Simulation summary

formula & space group & functional & reflectivity at 450 nm [%] & reflectivity at 550 nm [%] & reflectivity at 633 nm [%] & reflectivity at 650 nm [%] \\
\hline
Mg3Pt12Cu & P4/mmm & r2SCAN & 63 & 66 & 69 & 70 \\
tetragonal Hf1 Pt6 V1 & P4/mmm & r2SCAN & 59 & 59 & 57 & 56 \\
hexagonal Ga1 Mn1 V1 & P6$_3$/mmc & r2SCAN & 47 & 53 & 53 & 54 \\
orthorhombic Ca3 Cu4 Ge4 & Immm & r2SCAN & 42 & 35 & 37 & 37 \\
tetragonal Mg2 Ti1 Zn3 & P4/mmm & r2SCAN & 56 & 60 & 61 & 61 \\
orthorhombic Al4 Ba2 Ir1 Pd1 & Amm2 & r2SCAN & 36 & 44 & 52 & 53 \\
Ca3Ag2AuIn3 & P-62m & r2SCAN & 56 & 65 & 65 & 64 \\
tetragonal Hf1 Sb1 Sc1 & I4/mmm & r2SCAN & 38 & 41 & 48 & 48 \\
orthorhombic Al3 Ca2 Ge1 & Pmm2 & r2SCAN & 40 & 50 & 47 & 46 \\
rhombohedral La3 Ni8 Y1 & R3m & r2SCAN & 57 & 57 & 55 & 55 \\
La6GeS5 & C2/m & r2SCAN+rVV10 & 21 & 24 & 30 & 30 \\
Ag5Zn7 & C2/m & r2SCAN & 71 & 72 & 72 & 74 \\